Calculations on Hf3TaO [Pm-3m] with AM05 yield a volume of the unit cell of 84.52 Å³, a number of formula units Z of 1 and a volume per atom of 16.90 Å³.